formula, space group, case, functional, result
MgHgTe2, "P-4m2, no. 115", electrons as charge carriers, r2SCAN + spin-orbit coupling, maximum S²σ/τ at 300 K 3.0 ×10¹⁰ W/(m K² s); maximum S²σ/τ at 600 K 11 ×10¹⁰ W/(m K² s); maximum S²σ/τ at 900 K 21 ×10¹⁰ W/(m K² s)
Sr3GaP3, "Cmce, no. 64", p-type carriers, HSE06 + spin-orbit coupling, "max. power factor/τ (Seebeck magnitude ≥ 100 μV/K, T = 300 K) 7.5 ×10¹⁰ W/(m K² s)"
TbOCl, P4/nmm, electrons, r2SCAN + spin-orbit coupling, maximum S²σ/τ at 300 K 22 ×10¹⁰ W/(m K² s); maximum S²σ/τ at 600 K 52 ×10¹⁰ W/(m K² s); maximum S²σ/τ at 900 K 80 ×10¹⁰ W/(m K² s)
Ca2PO3N, Pnma, holes, HSE06 + spin-orbit coupling, maximum S²σ/τ at 300 K 8.6 ×10¹⁰ W/(m K² s); maximum S²σ/τ at 600 K 19 ×10¹⁰ W/(m K² s); maximum S²σ/τ at 900 K 28 ×10¹⁰ W/(m K² s)